First-principles data

We ran r2SCAN+rVV10 on SbTeSe glass (atomic ratio Sb:Te:Se = 33:35:32) (remark: a learned potential made the glass) and found that its lattice vibrational entropy at 300 K is 5.80 k_B per atom and its zero point energy E_ZP is 18.9 meV atom⁻¹. When RuCo2Ir2ZnGa2 [P4mm, tetragonal] is calculated with PBEsol+DMFT, the Sommerfeld coefficient is 73.768 mJ/(mol K²).